| Compound | Space group | Method | Shear modulus G [GPa] | Young's modulus [GPa] | Poisson's ratio (μ) | ρ [g/cm3] | K [GPa] | Universal elastic anisotropy (AU) |
|---|---|---|---|---|---|---|---|---|
| Sr-Y-In compound SrYIn | Pnma | DFT-r2SCAN | 19.9 | 50.4 | 0.26 | 4.69 | 34.9 | 0.73 |